Q: What does r2SCAN+U and HSE06 give for SnNbMoO6 (space group P42nm)?
A: The maximum longitudinal piezoelectric modulus e is 0.56 C/m2, the piezoelectric coefficient d33 maximized over crystal orientation is 2.6 pC/N, the largest piezoelectric shear constant d is 5.7 pC/N, the magnitude of the hydrostatic piezoelectric strain constant is 1.8 pC/N, the longitudinal g_max is 14.9 mV m/N and the largest electromechanical coupling k_t² is 0.6 %.

Q: What does r2SCAN+U and HSE06 give for AgMnV2O7 (space group C2)?
A: The maximum longitudinal piezoelectric modulus e is 0.96 C/m2, the piezoelectric coefficient d33 maximized over crystal orientation is 15.4 pC/N, the magnitude of the hydrostatic piezoelectric strain constant is 8.4 pC/N, the longitudinal g_max is 149 mV m/N, the largest electromechanical coupling k_t² is 5.5 % and the square of the largest thickness-shear coupling factor k is 14.1 %.

Q: What does r²SCAN give for Cd(OH)2 (space group Cm)?
A: The maximum longitudinal piezoelectric modulus e is 0.72 C/m2, the piezoelectric coefficient d33 maximized over crystal orientation is 17.2 pC/N, the largest piezoelectric shear constant d is 41.9 pC/N, the magnitude of the hydrostatic piezoelectric strain constant is 5.9 pC/N, the longitudinal g_max is 218 mV m/N and the largest electromechanical coupling k_t² is 7.3 %.

Q: What does r2SCAN+rVV10 and r2SCAN give for C3H5N5O3Zn (space group Cc)?
A: The maximum longitudinal piezoelectric modulus e is 0.24 C/m2 and the highest e31,f under substrate clamping is 0.59 C/m2.

Q: What does r2SCAN+U and HSE06 give for Zr15VO32 (space group P1)?
A: The maximum longitudinal piezoelectric modulus e is 0.46 C/m2, the piezoelectric coefficient d33 maximized over crystal orientation is 1.9 pC/N, the largest piezoelectric shear constant d is 3.4 pC/N, the magnitude of the hydrostatic piezoelectric strain constant is 1.3 pC/N, the longitudinal g_max is 10.5 mV m/N and the largest electromechanical coupling k_t² is 0.3 %.